Calculated properties

| Compound | Space group | Functional | Isochoric heat capacity CV at T = 50 K [J/(mol K)] | Isochoric heat capacity CV at T = 100 K [J/(mol K)] | Isochoric heat capacity CV at T = 200 K [J/(mol K)] | Isochoric heat capacity CV at T = 298 K [J/(mol K)] | Isochoric heat capacity CV at T = 600 K [J/(mol K)] | Isochoric heat capacity CV at T = 1000 K [J/(mol K)] |
|---|---|---|---|---|---|---|---|---|
| orthorhombic ErNiGa₂ | Cmcm | r2SCAN | 32.0 | 68.4 | 90.0 | 95.2 | 98.4 | 99.2 |